First-principles data

## L10 NiZn (P4/mmm)
SevenNet-l3i5 (machine-learned potential) results
unit cell volume: 24.15 Å³
number of formula units Z: 1

## Hf2TaTiO8 (C222)
SevenNet-l3i5 (machine-learned potential) results
cell volume V: 324.4 Å³
number of atoms in the cell: 24
volume per atom: 13.51 Å³

## BiAsO4 (I41/a)
r2SCAN meta-GGA results
cell volume V: 303.8 Å³
number of formula units Z: 4

## FeNiRh4Al2 (P4/mmm)
r2SCAN meta-GGA results
unit cell volume (Z = 1): 104.6 Å³

## Ba6IrPt (R3)
r2SCAN meta-GGA results
conventional cell volume (hexagonal axes): 1233 Å³
number of atoms in the cell: 24

## BaPbHf2O6 (P4/mmm)
r2SCAN meta-GGA results
cell volume V (Z = 1): 143.4 Å³

## Fe2In3 (P-3m1)
WC results
volume of the unit cell (5 atoms): 93.30 Å³
volume per atom: 18.66 Å³

## Ca2SiCO6 (R32)
r2SCAN meta-GGA results
conventional cell volume (hexagonal axes): 394.7 Å³
number of formula units Z: 3

## InGa3P3As (Amm2)
GFN1-xTB (tight binding) results
unit cell volume: 374.0 Å³
number of formula units Z: 2

## CsMnF6 (R-3m)
MACE-MPA-0 (machine-learned potential) results
unit cell volume (hexagonal axes): 476.0 Å³
number of atoms in the cell: 24
volume per atom: 19.83 Å³

## aluminum niobate (F-43m)
DFT (PBEsol) results
unit cell volume: 568.0 Å³
number of atoms in the cell: 24

## Pd3Cd (R-3m)
PET-MAD-S 1.6 (machine-learned potential) results
cell volume (hexagonal axes, 12 atoms): 189.9 Å³